DFT results

Within DFT (r2SCAN), Pd2Mg2Sr in Pnma is found to have a cell volume V of 449.2 Å³, a number of atoms in the cell of 20 and a volume per atom of 22.46 Å³. V2MoO8 in Cmm2 was studied in SCAN, where its cell volume V (Z = 2) equals 283.1 Å³ and its volume per atom equals 12.87 Å³. Ni2AuZn in I4/mmm was studied in PET-OMat-S (machine-learned potential), where its cell volume V equals 105.9 Å³ and its number of formula units Z equals 2. beta-Sn in I4_1/amd was studied in MS1, where its cell volume V (4 atoms) equals 108.1 Å³. MgLi3K3Br8 in R-3m was studied in r2SCAN+rVV10, where its cell volume V (hexagonal axes) equals 1251 Å³ and its number of formula units Z equals 3. SnMgPAs in I2_12_12_1 was studied in DFT (PBEsol), where its cell volume V (Z = 4) equals 417.7 Å³. NiAs-type AlAs was studied in PET-OMAD-S (machine-learned potential), where its cell volume V (Z = 2) equals 72.08 Å³ and its volume per atom equals 18.02 Å³. Within DFT (r2SCAN), LiScAuAl in F-43m is found to have a cell volume V of 262.3 Å³ and a number of formula units Z of 4.